DFT results

Q: What does r²SCAN+rVV10 with HSE06 band edges give for chalcopyrite AgInTe2 (001)/monoclinic Ag2SiS3 (001)?
A: The valence-band offset (AgInTe2 minus Ag2SiS3) is 0.735 eV and the conduction-band offset (AgInTe2 minus Ag2SiS3) is -0.975 eV.

Task: estimate the r²SCAN+rVV10 with HSE06 band edges result for orthorhombic Ba2In2O5 (100)/tetragonal Sr3Ti2O7 (001).
Answer: valence-band offset (Ba2In2O5 minus Sr3Ti2O7) 0.89 eV and conduction-band offset (Ba2In2O5 minus Sr3Ti2O7) -0.38 eV

Q: What does r²SCAN+rVV10 with HSE06 band edges give for trigonal SiO2 (01-11)/anti-K2NiF4-type Ca4P2O (001)?
A: The valence-band offset (SiO2 minus Ca4P2O) is -4.57 eV and the conduction-band offset (SiO2 minus Ca4P2O) is 1.25 eV.

Q: What does r²SCAN+rVV10 with HSE06 band edges give for P-3m1 CaCd2As2(0001) on F-43m AgI(111)A, fit 2?
A: The valence-band offset (CaCd2As2 minus AgI) is 0.779 eV and the conduction-band offset (CaCd2As2 minus AgI) is -0.592 eV.

Q: What does r²SCAN+rVV10 with HSE06 band edges give for cubic ScN (100)/hexagonal GaN (10-10)?
A: The valence-band offset (ScN minus GaN) is 1.28 eV and the conduction-band offset (ScN minus GaN) is -0.998 eV.

Q: What does r²SCAN+rVV10 with HSE06 band edges give for R-3m B6O(01-12) on I41/amd TiO2(112)?
A: The valence-band offset (B6O minus TiO2) is 2.99 eV and the conduction-band offset (B6O minus TiO2) is 2.20 eV.

Task: estimate the r²SCAN+rVV10 with HSE06 band edges result for orthorhombic P (010)/cubic antiperovskite Na3OCl (100).
Answer: valence-band offset (P minus Na3OCl) 1.72 eV and conduction-band offset (P minus Na3OCl) -1.55 eV

Q: What does r²SCAN+rVV10 with HSE06 band edges give for R-3m LiCoO2(10-14) on Fd-3m Si(110), fit 3?
A: The valence-band offset (LiCoO2 minus Si) is -1.72 eV and the conduction-band offset (LiCoO2 minus Si) is 1.42 eV.

Task: estimate the r²SCAN+rVV10 with HSE06 band edges result for orthorhombic Sr2Ta2O7 (010)/hexagonal InGaO3 (11-20).
Answer: valence-band offset (Sr2Ta2O7 minus InGaO3) -0.60 eV and conduction-band offset (Sr2Ta2O7 minus InGaO3) 0.46 eV

Task: estimate the DFT-HSE06 result for cubic CdTe (110)/tetragonal HgCdTe2 (112) [zincblende (110)], lattice match 3 (remark: not checked against measurements).
Answer: valence-band offset (CdTe minus HgCdTe2) -0.20 eV and conduction-band offset (CdTe minus HgCdTe2) 0.65 eV

Q: What does r²SCAN+rVV10 with HSE06 band edges give for cubic ZnTe (110)/orthorhombic LaLuO3 (001)?
A: The valence-band offset (ZnTe minus LaLuO3) is 2.07 eV and the conduction-band offset (ZnTe minus LaLuO3) is -2.45 eV.

Q: What does r²SCAN+rVV10 with HSE06 band edges give for cubic NaCl (100)/orthorhombic perovskite YScO3 (001), lattice match 2?
A: The valence-band offset (NaCl minus YScO3) is -2.07 eV and the conduction-band offset (NaCl minus YScO3) is -1.69 eV.

Task: estimate the r²SCAN+rVV10 with HSE06 band edges result for hexagonal BN (0001)/B1 MgO (100).
Answer: valence-band offset (BN minus MgO) -0.223 eV and conduction-band offset (BN minus MgO) -1.40 eV

Q: What does r²SCAN+rVV10 with HSE06 band edges give for ferroelectric orthorhombic HfO2 (100)/tetragonal MnF2 (100)?
A: The valence-band offset (HfO2 minus MnF2) is -1.12 eV and the conduction-band offset (HfO2 minus MnF2) is 0.106 eV.

Q: What does r²SCAN+rVV10 with HSE06 band edges give for tetragonal Cu2ZnGeSe4 (001)/tetragonal LaCuOS (001)?
A: The valence-band offset (Cu2ZnGeSe4 minus LaCuOS) is 0.05 eV and the conduction-band offset (Cu2ZnGeSe4 minus LaCuOS) is -2.01 eV.

Q: What does r²SCAN+rVV10 with HSE06 band edges give for rhombohedral KTbS2 (0001)/CaFe2O4-type SrY2O4 (100) (remark: 4f levels left out)?
A: The valence-band offset (KTbS2 minus SrY2O4) is 1.25 eV and the conduction-band offset (KTbS2 minus SrY2O4) is -0.91 eV.

Q: What does DFT-HSE06 give for tetragonal InGaSb2 (100) [zincblende (110)]/zinc-blende AgI (110) (remark: not checked against measurements)?
A: The valence-band offset (InGaSb2 minus AgI) is 1.18 eV and the conduction-band offset (InGaSb2 minus AgI) is -0.98 eV.

Q: What does r²SCAN+rVV10 with dielectric-dependent hybrid r²SCAN band edges give for tetragonal AlGaAs2 (100) [zincblende (110)]/cubic GaAs (110) (remark: not checked against measurements)?
A: The valence-band offset (AlGaAs2 minus GaAs) is -0.29 eV and the conduction-band offset (AlGaAs2 minus GaAs) is 0.22 eV.
In the lab, the interface of GaAs with Al0.5Ga0.5As shows a valence band offset of 0.21 eV (in size, optical).

Q: What does r²SCAN+rVV10 with HSE06 band edges give for β-BeO2H2 (001)/cubic NaCl (100)?
A: The valence-band offset (BeO2H2 minus NaCl) is -1.06 eV and the conduction-band offset (BeO2H2 minus NaCl) is -0.142 eV.

Q: What does r²SCAN+rVV10 with HSE06 band edges give for cubic NaBr (100)/rhombohedral Ba2NF (10-14)?
A: The valence-band offset (NaBr minus Ba2NF) is -2.82 eV and the conduction-band offset (NaBr minus Ba2NF) is 0.682 eV.

Task: estimate the r²SCAN+rVV10 with HSE06 band edges result for cubic InAs (110)/cubic BaF2 (110), lattice match 3.
Answer: valence-band offset (InAs minus BaF2) 5.19 eV and conduction-band offset (InAs minus BaF2) -3.36 eV

Q: What does r²SCAN+rVV10 with HSE06 band edges give for cubic Na2S (111)/cubic AlAs (110)?
A: The valence-band offset (Na2S minus AlAs) is -0.92 eV and the conduction-band offset (Na2S minus AlAs) is 0.68 eV.

Q: What does r²SCAN+rVV10 with HSE06 band edges give for trigonal La2O3 (0001)/B1 LiF (100)?
A: The valence-band offset (La2O3 minus LiF) is 3.02 eV and the conduction-band offset (La2O3 minus LiF) is -3.56 eV.

Q: What does r²SCAN+rVV10 with HSE06 band edges give for orthorhombic BiVO4 (010)/tetragonal ZnP2 (001)?
A: The valence-band offset (BiVO4 minus ZnP2) is -2.20 eV.

Task: estimate the r²SCAN+rVV10 with HSE06 band edges result for β-BaB2O4 (11-20)/cubic Ge (111).
Answer: valence-band offset (BaB2O4 minus Ge) -3.94 eV and conduction-band offset (BaB2O4 minus Ge) 2.11 eV

Q: What does r²SCAN+rVV10 with HSE06 band edges give for α-SeO2 (100)/cubic SrCl2 (111)?
A: The valence-band offset (SeO2 minus SrCl2) is -0.629 eV and the conduction-band offset (SeO2 minus SrCl2) is -2.26 eV.

Q: What does DFT-HSE06 give for tetragonal MgSiAs2 (001)/tetragonal CdGeAs2 (100), lattice match 3 (remark: not checked against measurements)?
A: The valence-band offset (MgSiAs2 minus CdGeAs2) is -0.36 eV and the conduction-band offset (MgSiAs2 minus CdGeAs2) is 0.94 eV.

Q: What does r²SCAN+rVV10 with HSE06 band edges give for trigonal Te (10-10)/monoclinic Pb2O3 (10-1)?
A: The valence-band offset (Te minus Pb2O3) is 1.81 eV and the conduction-band offset (Te minus Pb2O3) is 0.24 eV.

Task: estimate the r²SCAN+rVV10 with HSE06 band edges result for P-43m Cu3TaS4(110) on Pn-3m Cu2O(110).
Answer: valence-band offset (Cu3TaS4 minus Cu2O) -1.02 eV and conduction-band offset (Cu3TaS4 minus Cu2O) -0.126 eV

Q: What does r²SCAN+rVV10 with HSE06 band edges give for h-YInO3 (10-10)/cubic YNiBi (100)?
A: The valence-band offset (YInO3 minus YNiBi) is -3.55 eV and the conduction-band offset (YInO3 minus YNiBi) is -0.193 eV.

Task: estimate the r²SCAN+rVV10 with HSE06 band edges result for tetragonal GeO2 (100)/brownmillerite Ca2Al2O5 (010).
Answer: valence-band offset (GeO2 minus Ca2Al2O5) -1.70 eV and conduction-band offset (GeO2 minus Ca2Al2O5) -3.24 eV

Task: estimate the r²SCAN+rVV10 with HSE06 band edges result for rhombohedral RbDyS2 (11-20)/trigonal La2O3 (0001), lattice match 4 (remark: 4f levels left out).
Answer: valence-band offset (RbDyS2 minus La2O3) 1.38 eV and conduction-band offset (RbDyS2 minus La2O3) -0.752 eV